{"formula": "hafnium tin hydride Hf3SnH", "sg": "Pm-3m, #221", "xc": "optB88-vdW", "unit cell volume [Å³]": 88.22, "number of atoms in the cell": 5}